Calculated properties

BaPdAlSi₂ (space group I4mm) | SevenNet-l3i5 (machine-learned potential) | unit-cell volume (10 atoms) 208.2 Å³
ZrGeO₄ (space group I4₁/amd) | r²SCAN+rVV10 | unit cell volume 281.0 Å³ | number of atoms in the cell 24
BiSb₂As₅Te₆ (space group Pm) | DFT-PBEsol | volume of the conventional unit cell (14 atoms) 385.2 Å³ | volume per atom 27.51 Å³
body-centered cubic Ba | PET-OMAD-S (machine-learned potential) | volume of the unit cell 116.2 Å³ | number of atoms in the cell 2
Ta₃CdP₂S₂ (space group P-6m2) | DFT-r2SCAN | volume of the unit cell 146.2 Å³ | number of formula units Z 1 | volume per atom 18.27 Å³
GeSi53 (space group F-43m) | DFT-HSE06 | conventional cell volume (Z = 4) 4359 Å³
ErDyMnB₂ (space group Pnma) | DFT-PBE | cell volume V (Z = 4) 342.6 Å³ | volume per atom 17.13 Å³
Sc2CuAg2 (space group I4/mmm) | DFT-HSE06 | unit-cell volume 183.9 Å³ | number of atoms in the cell 10
Pd₅Hf (space group Cmmm) | DFT-HSE06 | conventional cell volume (Z = 2) 187.2 Å³ | volume per atom 15.60 Å³
PrAuO₃ (space group R-3c) | DFT-r2SCAN | volume of the unit cell (hexagonal axes) 407.5 Å³ | number of atoms in the cell 30
Hg3Be5S5Se3 (space group P3m1) | DFT-PBEsol | unit cell volume (16 atoms) 302.0 Å³
Al₂CS (space group R3m) | PET-OMAD-S+D3(BJ) (machine-learned potential) | cell volume V (hexagonal axes) 179.2 Å³ | number of formula units Z 3 | volume per atom 14.93 Å³